First-principles data

Formula; Space group; Functional; Result
HfO2; Pca21; r2SCAN meta-GGA; "Δa/a (%) per 1% ΔV/V 0.36; relative change in lattice constant b (%) for a volume expansion of 1% 0.29; % change in c per 1% change in cell volume 0.35"
Hf5S8; R-3m, No. 166; r2SCAN meta-GGA; "Δa/a (%) per 1% ΔV/V 0.27; % change in c per 1% change in cell volume 0.46"
AlBaGeF; P4/nmm, No. 129; r2SCAN meta-GGA; "Δa/a (%) per 1% ΔV/V 0.28; % change in c per 1% change in cell volume 0.44"
Mn6Si2B; P-62m, No. 189; r2SCAN meta-GGA; "Δa/a (%) per 1% ΔV/V 0.31; % change in c per 1% change in cell volume 0.38"
VIn3O6; R-3, No. 148; r2SCAN+U; "Δa/a (%) per 1% ΔV/V 0.29; % change in c per 1% change in cell volume 0.43"
NdPd2Si2; I4/mmm; r2SCAN meta-GGA; "Δa/a (%) per 1% ΔV/V 0.38; % change in c per 1% change in cell volume 0.23"
CuAu-ordered InGaP2; P-4m2; r2SCAN meta-GGA; "Δa/a (%) per 1% ΔV/V 0.35; % change in c per 1% change in cell volume 0.31"
beta-TeO3; -; r2SCAN meta-GGA; "Δa/a (%) per 1% ΔV/V 0.47; % change in c per 1% change in cell volume 0.06"
GaTi4C3; P63/mmc, No. 194; r2SCAN meta-GGA; "Δa/a (%) per 1% ΔV/V 0.30; % change in c per 1% change in cell volume 0.39"
La4N2Te2S; C2/m, No. 12; r2SCAN+rVV10; "Δa/a (%) per 1% ΔV/V 0.41; relative change in lattice constant b (%) for a volume expansion of 1% 0.26; % change in c per 1% change in cell volume 0.33"
Ti7O13; P-1; r2SCAN+U; "Δa/a (%) per 1% ΔV/V 0.36; relative change in lattice constant b (%) for a volume expansion of 1% 0.37; % change in c per 1% change in cell volume 0.33"
alpha-PtZr; -; r2SCAN meta-GGA; "Δa/a (%) per 1% ΔV/V 0.52; relative change in lattice constant b (%) for a volume expansion of 1% 0.32; % change in c per 1% change in cell volume 0.16"
InPd2; Pnma, No. 62; r2SCAN meta-GGA; "Δa/a (%) per 1% ΔV/V 0.38; relative change in lattice constant b (%) for a volume expansion of 1% 0.32; % change in c per 1% change in cell volume 0.30"